formula	space group	case	method	remark	result	measured
Sn₂PdMg₂	C2/m, no. 12	Sn-119 Mossbauer data	r2SCAN	-	mean isomer shift against CaSnO3 or SnO2 1.99 mm/s	-
Sc₂CSb	P6₃/mmc, no. 194	-	MACE-MPA-0 (machine-learned potential)	-	lowest optical phonon at the zone centre (negative if imaginary) 57.89 cm⁻¹	-
SnPt₂Ti₂Si	Pm, no. 6	point defect v_Sn, Wyckoff position 1b at (0.37, 0.5, 0.62)	HSE06	further charges may be stable	transition level above valence band (-1/-2) 0.98 eV; transition level below conduction band (-1/-2) 0.46 eV; transition level above valence band (-2/-3) 1.22 eV; transition level below conduction band (-2/-3) 0.22 eV; transition level above valence band (-3/-4) 1.31 eV; transition level below conduction band (-3/-4) 0.13 eV	-
CuAgGeSe₃	Cc, no. 9	mobile electrons	r2SCAN + SOC	The undoped crystal's own electrons and holes change the coefficient by 10 μV/K or more up to 10¹⁸ per cm³ at 300 K, up to 10¹⁹ at 600 K and up to 10²⁰ at 900 K, and the second set's often at heavier doping and lower temperature too. Those values hang on the gap, and on giving electrons and holes the same relaxation time. r2SCAN usually makes a gap too narrow. HSE06 gives these bands a gap of 0.41 eV	highest power factor over relaxation time (with a coefficient of at least 100 microvolt per K, 300 K) 1.1 ×10¹⁰ W/(m K² s); highest power factor over relaxation time (with a coefficient of at least 100 microvolt per K, 600 K) 14 ×10¹⁰ W/(m K² s)	-
RbS₃Br	R3m, no. 160	-	PBEsol	-	energy of formation -0.37 eV per atom	-
wurtzite GaN	P63mc	Mg on Ga's site next to Mg on Ga's site	HSE06	shallow levels aren't counted	highest stable charge -1 e; lowest stable charge -2 e	-
NpMn₂Li₃Se₆	C2/m, no. 12	-	r2SCAN	-	site moments (Mn) 4.22 μB; site moments (Np) 3.15 μB	-
chalcopyrite ZnGeSb₂	-	-	PBEsol	-	lowest optical phonon at the zone centre (negative if imaginary) 47.62 cm⁻¹	-
RhCeSe₃	Pnma, no. 62	-	r2SCAN	-	volume 21.9 Å³ per atom	-
interface between IrSc and HfO₂	-	-	r2SCAN with HSE06 band edges	a learned potential made the glass; doubtful	hole barrier 4.222 eV	-
ordered In₀.₅Al₀.₅F₂	P4/mmm, no. 123	-	r2SCAN	-	volume 14.0 Å³ per atom	-
Ga₂CaBa₂As₄	C2/m, no. 12	mobile electrons	r2SCAN + SOC	The undoped crystal's own electrons and holes change the coefficient by 10 μV/K or more up to 10¹⁸ per cm³ at 300 K, up to 10¹⁹ at 600 K and up to 10²⁰ at 900 K, and the second set's often at heavier doping and lower temperature too. Those values hang on the gap, and on giving electrons and holes the same relaxation time. r2SCAN usually makes a gap too narrow. HSE06 gives these bands a gap of 0.52 eV	Seebeck coefficient at 300 K (doping 1e+18 per cm³) -358 μV/K; Seebeck coefficient at 300 K (doping 1e+19 per cm³) -226 μV/K; Seebeck coefficient at 300 K (doping 1e+20 per cm³) -107 μV/K; Seebeck coefficient at 300 K (doping 1e+21 per cm³) -12 μV/K	-
Na10YbSn12	I-43m	-	r2SCAN	-	nearest neighbours (Sn–Sn) 2.87 Å; nearest neighbours (Na–Sn) 3.22 Å; nearest neighbours (Yb–Sn) 3.43 Å	-
W2O3(PO4)2	Pnma	F on O's site, site 4c at 0.49 0.25 0.11	HSE06	further charges may be stable	transition level above valence band (+1/0) 3.24 eV; transition level below conduction band (+1/0) 0.72 eV	-
RuMnCr₂	Pmmm, no. 47	-	r2SCAN	-	net moment 0.78 μB per atom	-
Ag₂Ni₃Mn₃FePdAs₂O₂₄P₄	C2, no. 5	-	r2SCAN+U	-	density 4.91 g/cm³; energy above competing phases 27 meV/atom	-
Mn₆CaP₄	P-6m2, no. 187	-	r2SCAN	-	interband ε2 (0.5 eV) 37; interband ε2 (0.75 eV) 28; interband ε2 (1 eV) 23; interband ε2 (1.25 eV) 24; interband ε2 (1.5 eV) 19; interband ε2 (2 eV) 16	-
SnGaKSeS₃	P1, no. 1	using the KGaGeSeS₃ cell parameters	HSEsol	-	computed smallest direct gap 3.042 eV	-
LuO₂H₂Br	Pnma, no. 62	-	r2SCAN+rVV10	-	energy above hull 0.0 meV/atom; cohesive energy 4.92 eV/atom; density 6.61 g/cm³	-
CuZr₄O₂	Cmcm, no. 63	-	r2SCAN	-	computed band gap 0.00 eV	-
Ga₇Ca₂Ge	P-4m2, no. 115	-	r2SCAN	elastically unstable	elastic constant (C11) 68.9 GPa; elastic constant (C12) 75.9 GPa; elastic constant (C13) 34.9 GPa; elastic constant (C33) 128 GPa; elastic constant (C44) 32.7 GPa; elastic constant (C66) 18.2 GPa	-
C7H9N	Fdd2	at 2 GPa	HSE06+BSE	-	binding energy of the lowest direct exciton 2.350 eV; energy of the lowest bright exciton 4.098 eV; refractive index at 589 nm with excitons 1.832	-
BaCu2S3	Immm	-	r2SCAN	-	shear modulus 21.5 GPa; Young's modulus 58.6 GPa; Poisson ratio 0.36; density 4.93 g/cm³; hydrostatic bulk modulus 68.1 GPa; universal anisotropy index 1.4	-
Pu2F5	C2/c	-	r2SCAN+U	-	energy above hull 46 meV/atom; density 9.38 g/cm³	-
TiMoNbIr	F-43m	-	SevenNet-0 (machine-learned potential)	-	energy of formation -0.46 eV per atom	-
Nb₅KO₁₃	Pbcm, no. 57	-	r2SCAN	-	nearest neighbours (Nb–O) 1.86 Å; nearest neighbours (K–O) 2.72 Å	-
CuK₃Ge₄	Pmmn, no. 59	-	r2SCAN	-	field gradient Vzz (Cu) -8.12 ×10²¹ V/m²; field gradient's asymmetry (Cu) 0.15; quadrupole coupling size (Cu) 43.2 MHz; highest NQR line (Cu) 21.7 MHz	-
HgSbAs	R3m, no. 160	-	r2SCAN+rVV10	-	colour CIELAB (L*) 76; colour CIELAB (a*) -2; colour CIELAB (b*) -6; colour CIELAB (C*) 6	-
copper(I) azide (CuN₃)	I4₁/a, no. 88	-	r2SCAN	-	energy of formation 0.60 eV per atom	formation enthalpy = 279.07 kJ/mol
columbite magnesium niobate	-	-	r2SCAN	-	hole mass (along c) 3.0 m_e; hole mass (along b) 4.8 m_e; hole mass (along a) 6.5 m_e	-
Ti4Ta2Al3C3	C2/c	-	r2SCAN	-	volume 13.9 Å³ per atom	-
germanium ditelluride (GeTe₂)	I-42d, no. 122	absolute temperature 300 K	r2SCAN+rVV10	-	lattice thermal conductivity 1.3 W/(m K); isotopically pure lattice thermal conductivity 1.3 W/(m K); lattice thermal conductivity in 100 nm grains 1.0 W/(m K); lattice thermal diffusivity 1.1 mm²/s; isochoric heat capacity 1.18 MJ/(m³ K); heat capacity weighted anharmonic linewidth percent of frequency 1.6	-